Simulation summary

WC predicts that FeO2 [No. 102] (under uniaxial strain of +1.6% in the [100] direction) has a magnetic moment per atom of 0.00 Bohr magnetons per atom. r²SCAN predicts that MgHg2CdTe4 [No. 121] has a magnetic moment per atom of 0.00 Bohr magnetons per atom. r²SCAN gives Ba3SrY8Cu4O20 [No. 6] a magnetic moment per atom of 0.00 Bohr magnetons per atom. r2SCAN+U gives MnPa2MoO8 [No. 119] a magnetic moment per atom of 0.25 Bohr magnetons per atom. r²SCAN gives Ac3NpO6Cl3 [P63/m] a magnetic moment per atom of 0.00 Bohr magnetons per atom. r2SCAN+U predicts that hexagonal K2MnF6 has a magnetic moment per atom of 0.33 Bohr magnetons per atom. r2SCAN+U+rVV10 gives Rb2InVBr6 [No. 87] a magnetic moment per atom of 0.00 Bohr magnetons per atom. GGA-PBEsol gives Sc3TiW6Si8 [P21] a magnetic moment per atom of 0.00 Bohr magnetons per atom. r²SCAN gives La4CoSnBi [Cmcm] a magnetic moment per atom of 0.00 Bohr magnetons per atom. HSE gives Cs2AgAlBr6 [No. 225] a magnetic moment per atom of 0.00 Bohr magnetons per atom. r²SCAN predicts that Sc2Co5SnB2 [P4/mbm] has a magnetic moment per atom of 0.06 Bohr magnetons per atom. HSE03 predicts that a (001)-oriented film of CoNi2 (about 10 Å thick, with platinum in place of the outermost nickel) has a magnetic moment per atom of 1.17 Bohr magnetons per atom. r²SCAN gives Zr4Co3Ge [No. 6] a magnetic moment per atom of 0.07 Bohr magnetons per atom. r2SCAN+U predicts that AgCr3O8 [C2/m] has a magnetic moment per atom of 0.00 Bohr magnetons per atom. r²SCAN predicts that CeIrH3 [No. 63] has a magnetic moment per atom of 0.19 Bohr magnetons per atom. r²SCAN predicts that Ba2CoN2 [No. 139] has a magnetic moment per atom of 0.00 Bohr magnetons per atom. r²SCAN gives Ni2In-type MnFeGe [P63/mmc] a magnetic moment per atom of 1.90 Bohr magnetons per atom. HSE06+D3 predicts that Cu2BeSiTe4 [No. 121] has a magnetic moment per atom of 0.00 Bohr magnetons per atom. r²SCAN predicts that BaNiS2 [No. 129] has a magnetic moment per atom of 0.00 Bohr magnetons per atom. r²SCAN predicts that YbMnRhGe2 [No. 119] has a magnetic moment per atom of 0.00 Bohr magnetons per atom. r²SCAN predicts that MnNi2Li [No. 225] has a magnetic moment per atom of 1.13 Bohr magnetons per atom. r2SCAN+rVV10 predicts that HfOS [C2/m] has a magnetic moment per atom of 0.00 Bohr magnetons per atom. r²SCAN gives MnFe2Ge3 [Cmmm] a magnetic moment per atom of 0.00 Bohr magnetons per atom. r²SCAN gives Sr2BiRuO6 [C2/m] a magnetic moment per atom of 0.00 Bohr magnetons per atom.